First-principles data

RbMgBi (P4/nmm) by TPSS -> cell volume (6 atoms) 222.1 Å³, volume per atom 37.02 Å³
YPd2In (Fm-3m) by PBEsol -> cell volume V 299.7 Å³, number of atoms in the cell 16
YScInN3 (I4mm) by PBE -> unit cell volume 158.1 Å³, number of formula units Z 2
SrCa2Zn (P4mm) by r²SCAN -> cell volume (4 atoms) 144.2 Å³
TaNbCN (R3m) by PBEsol -> unit cell volume (hexagonal axes) 130.1 Å³, number of atoms in the cell 12, volume per atom 10.84 Å³
CuPt-ordered In2PAs (R3m) by PET-MAD-S 1.6 (machine-learned potential) -> unit cell volume (hexagonal axes) 324.4 Å³, number of formula units Z 3
Hf2Pd3Ag (P4mm) by r²SCAN -> conventional cell volume 103.2 Å³, number of atoms in the cell 6
L12 titanium trialuminide by PBEsol -> cell volume 61.60 Å³, number of formula units Z 1
Sc6AsS5 (C2/m) by r²SCAN -> unit cell volume (24 atoms) 435.6 Å³, volume per atom 18.15 Å³
PbMg2Zn2SeTe4 (Cm) by PET-OMat-S+D3(BJ) (machine-learned potential) -> cell volume V 1209 Å³, number of formula units Z 4
HoGeSi (Cmcm) by r²SCAN -> unit-cell volume 244.7 Å³, number of atoms in the cell 12
hexagonal LaBr3 (P63/m) by r2SCAN+D3 -> unit cell volume 248.6 Å³, number of atoms in the cell 8, volume per atom 31.08 Å³
vacancy-ordered double perovskite cesium hexabromoplatinate(IV) (Fm-3m) by r²SCAN -> unit cell volume (Z = 4) 1261 Å³
KScSn2O6 (Pmm2) by LAK -> volume of the unit cell (10 atoms) 137.8 Å³
Na2CaHfTe4 (P2/m) by PET-MAD-S 1.6 (machine-learned potential) -> unit-cell volume 242.6 Å³, number of formula units Z 1
Cs3Bi2I6Cl3 (P-3m1) by vdW-DF3-opt2 -> cell volume 578.8 Å³, number of atoms in the cell 14, volume per atom 41.34 Å³
CuPt-ordered InAs0.5Sb0.5 (R3m) by PBEsol -> unit cell volume (hexagonal axes) 377.0 Å³, number of atoms in the cell 12
Sc4CBr4Cl (C2/m) by r2SCAN+rVV10 -> volume of the unit cell (Z = 2) 430.0 Å³
NiHf2S4 (C2/m) by r²SCAN -> unit cell volume (Z = 2) 252.0 Å³, volume per atom 18.00 Å³
MnCo3 (P63/mmc) by MEAM (force field) -> volume of the unit cell (8 atoms) 89.27 Å³
ZrNbN2 (P4/mmm) by optB88-vdW (remark: doubtful: the pseudopotential, basis or grid may have caused an error) -> cell volume (Z = 1) 46.34 Å³
AgZn (P4/mmm) by PET-OMat-S (machine-learned potential) (remark: doubtful: it relaxed to a cell whose proportions differ from the given one's by over 8%) -> unit cell volume 32.30 Å³, number of formula units Z 1
NaPbIrF6 (P312) by r²SCAN -> unit-cell volume (9 atoms) 140.1 Å³
TiAuAl (Cmcm) by EAM (force field) (remark: doubtful: it relaxed to a cell whose proportions differ from the given one's by over 8%) -> unit cell volume 214.4 Å³, number of formula units Z 4
Li2MnF6 (P42/mnm) by PBE -> unit cell volume (Z = 2) 193.6 Å³
ReMoO6 (P4212) by MACE-MPA-0 (machine-learned potential) -> volume of the conventional unit cell (Z = 2) 222.5 Å³
PbSrHfNbO6 (F-43m) by WC -> unit cell volume 542.8 Å³, number of formula units Z 4
KBC2O6 (C2) by r²SCAN -> unit cell volume 242.2 Å³, number of formula units Z 2, volume per atom 12.11 Å³
RaHfO3 (Pm-3m) by r²SCAN -> conventional cell volume (5 atoms) 75.05 Å³, volume per atom 15.01 Å³
Heusler Pd2TiSn (Fm-3m) by PET-OMat (a learned potential that was trained on PBE), at its own relaxed structure and not DFT's -> volume of the unit cell (16 atoms) 270.6 Å³, volume per atom 16.91 Å³
GeO2 (germanium oxide) (P63/mmc) by PET-OMat-S (machine-learned potential) -> unit cell volume (Z = 4) 254.8 Å³, volume per atom 21.23 Å³
Rb2CdCl4 (I4/mmm) by r2SCAN+rVV10 -> unit cell volume 430.9 Å³, number of formula units Z 2